Zr3C [No. 166]
functional: r²SCAN
optical dielectric constant (real part, 633 nm): 1.6
imaginary part of the dielectric constant at a wavelength of 633 nm: 9.0

CH10AlFN2O6P2 [No. 63], Va_C
functional: HSE
(+2/0) charge transition level above the VBM: 1.59 eV
(+2/0) charge transition level below the CBM: 5.75 eV
(0/-2) charge transition level above the VBM: 5.97 eV
(0/-2) charge transition level below the CBM: 1.37 eV

a-Ge30Te43Se27
functional: r2SCAN+rVV10
remark: a learned potential made the glass
volumetric mass density: 4.972 g/cc
E: 19.274 GPa
CN_avg: 2.660
mean bond distance: 2.556 Å
formation energy: -0.039 eV/atom

Er5Si3 [No. 193]
functional: r²SCAN
ρλ figure of merit along the worst transport axis: 45.1 ×10⁻¹⁶ Ω m²

TmMoO4Cl [No. 12]
functional: r²SCAN
cell volume per atom: 16.6 A^3/atom

NaAgCl4 [No. 14]
functional: a model fitted to full electron-phonon transport (PBEsol, on bands fitted to HSE06's)
optimized power factor S²σ for electron doping (directional mean, model calibrated on full matrix elements): 3.4 μW/(cm K²)

Sr4Pt3Ga [No. 25]
functional: r²SCAN
shortest Pt–Ga distance: 2.51 Å
first-neighbor distance r(Pt–Pt): 2.80 Å
shortest Sr–Pt distance: 3.08 Å

MgSb2O6 [P42/mnm]
functional: r²SCAN
net spin moment: 0.00 μB per atom

KICl4 [I4/mcm]
functional: r2SCAN+rVV10
average atomic basin volume of potassium from Bader analysis: 20.2 Å^3
average atomic basin volume of iodine from Bader analysis: 27.3 Å^3
average atomic basin volume of chlorine from Bader analysis: 32.0 Å^3

marcasite-type RuSb2 [Pnnm]
functional: r²SCAN
splitting of the top two valence bands: 0.00 eV

Ca3In3Ga [No. 12]
functional: r²SCAN
shortest In–Ga distance: 2.75 Å
first-neighbor distance r(In–In): 2.98 Å
shortest Ca–In distance: 3.23 Å
shortest Ca–Ga distance: 3.26 Å

Ag2V3TeS6 [Amm2]
functional: r²SCAN
Te 5p electron count per atom (filled states): 4.2
centroid of the occupied Te 5p PDOS (E_F = 0): -2.90 eV
S 3p electron count per atom (filled states): 4.5
centroid of the occupied S 3p PDOS (E_F = 0): -4.00 eV